Simulation summary

We ran r²SCAN on SrY3In4 (P4/mmm) and found that its cell volume V is 223.0 Å³ and its number of formula units Z is 1.
When Mg2Ni3Zn intermetallic (P63/mmc) is calculated with r²SCAN, the unit cell volume (12 atoms) is 160.6 Å³.
We ran r2SCANh on brownmillerite Sr2In2O5 (Ima2) and found that its unit cell volume is 557.3 Å³ and its number of atoms in the cell is 36.
When ZrSn2GeO8 (Pm) is calculated with SevenNet-l3i5 (machine-learned potential), the volume of the conventional unit cell is 144.9 Å³ and the number of atoms in the cell is 12.
When the copper zinc indium oxide Cu4Zn2InO8 (I4/mmm) is calculated with r²SCAN, the cell volume (30 atoms) is 392.4 Å³.
We ran r2SCAN+rVV10 on the lithium zinc silicide Li4Zn5Si3 (Pmm2) and found that its unit cell volume is 171.8 Å³, its number of atoms in the cell is 12 and its volume per atom is 14.32 Å³.
We ran GAM on BiCuSeTe (R-3m) and found that its unit-cell volume (hexagonal axes) is 730.9 Å³ and its number of formula units Z is 6.
We ran r²SCAN on Ba2InRh3O8 (R3m) and found that its unit cell volume (hexagonal axes) is 637.9 Å³ and its number of formula units Z is 3.
We ran PBEsol on Cu4ReTe3Se (Cm) and found that its unit-cell volume is 384.0 Å³ and its number of atoms in the cell is 18.
We ran mBEEF on BeHg3TeS3 (R3m) and found that its unit cell volume (hexagonal axes) is 601.0 Å³ and its number of formula units Z is 3.
We ran r²SCAN on ScPd2Cd intermetallic (Fm-3m) and found that its unit-cell volume (16 atoms) is 275.7 Å³ and its volume per atom is 17.23 Å³.
When Na2HI (P4/mmm) is calculated with PBE, the conventional cell volume (Z = 1) is 113.0 Å³ and the volume per atom is 28.25 Å³.